Simulation summary

With rVV10, we obtain for rhombohedral InGeTe₃ [R3̄] a unit-cell volume (hexagonal axes) of 987.0 Å³ and a number of formula units Z of 6.
With r2SCAN+rVV10, we obtain for inverse spinel zinc orthostannate [P4₁22] a unit-cell volume (28 atoms) of 321.2 Å³ and a volume per atom of 11.47 Å³.
With HSE, we obtain for monoclinic Pb₂Au₂LiNaTe₄ [P2] a unit-cell volume of 311.7 Å³ and a number of formula units Z of 1.
With GGA-PBE, we obtain for monoclinic silver mercury indium selenide (AgHg₂InSe₄) [Cm] a unit-cell volume (Z = 2) of 478.2 Å³.